Computed values

At the r2SCAN + SOC level, Cs2ClF (R-3m) shows a r²SCAN bandgap including SOC of 5.72 eV.

At the PET-OMat-S (machine-learned potential) level, the neutral Al_i defect in Zr3AlS (#63) (30 atoms per supercell, pure elements as reference) shows a formation enthalpy of 2.7 eV.

According to r2SCAN with HSE06 band edges, the In_N defect in Mg2InPN4 (#31) (at (0.21, 0.82, 0.1) on the 4b Wyckoff position) (remark: further charges may be stable) has a FWHM at 300 K of the luminescence from electron capture by a centre of charge +3 of 0.47 eV.

At the r2SCAN + SOC level, BeSnP2 (#122) shows a ni at 600 K of 5.6e+14 per cm³ and a ni at 900 K of 5.5e+16 per cm³.

At the r²SCAN level, La2PtGa7 (#115) shows a calculated density of 7.98 g/cm³.

At the r2SCAN + SOC level, BaAlSiH (#156) (remark: The undoped crystal's own electrons and holes change the coefficient by 10 μV/K or more up to 10¹⁹ per cm³ at 900 K, and the second set's often at heavier doping and lower temperature too. Those values hang on the gap, and on giving electrons and holes the same relaxation time. r2SCAN usually makes a gap too narrow. HSE06 gives these bands a gap of 1.18 eV) shows a Seebeck coefficient S (undoped, DOS scattering, 600 K) of -252 μV/K and a Seebeck coefficient S (undoped, DOS scattering, 900 K) of -306 μV/K.

At the r2SCAN+rVV10 level, GeWO5 (#19) shows a formation energy of -2.0 eV atom⁻¹.

According to r²SCAN, Sc5Mg2RhPt2 (#127) has an imaginary dielectric function ε2 (interband only) at 3 eV of 10 and an imaginary dielectric function ε2 (interband only) at 5 eV of 9.5.

At the r²SCAN level, NbZn16 (Cmcm) shows an elastic tensor component C44 of 52.0 GPa, an elastic tensor component C55 of 63.5 GPa and an elastic tensor component C66 of 36.1 GPa.

At the r²SCAN level, La4Pt3Ag (#25) shows an imaginary dielectric function ε2 (interband only) at 0.5 eV of 49, an imaginary dielectric function ε2 (interband only) at 0.75 eV of 25, an imaginary dielectric function ε2 (interband only) at 1 eV of 19, an imaginary dielectric function ε2 (interband only) at 1.25 eV of 14, an imaginary dielectric function ε2 (interband only) at 1.5 eV of 12 and an imaginary dielectric function ε2 (interband only) at 2 eV of 10.

At the r2SCAN+rVV10 level, the Nb(110)/anti-CdI2-structured Ta2C(0001) interface shows an interface separation energy of 5.42 J/m², a Wad (capped at 2γ_metal) of 4.96 J/m², a wetting angle θ of 0 deg and an interface spacing of 2.44 angstrom.

According to r²SCAN, Sr2Pd4CuSn3 (P-4m2) has a Pd 4d orbital occupancy per atom of 9.4, an occupied Pd 4d band centre relative to EF of -3.19 eV, a Cu 3d orbital occupancy per atom of 9.8, an occupied Cu 3d band centre relative to EF of -2.25 eV, a Sn 5s orbital occupancy per atom of 1.5 and an occupied Sn 5s band centre relative to EF of -7.59 eV.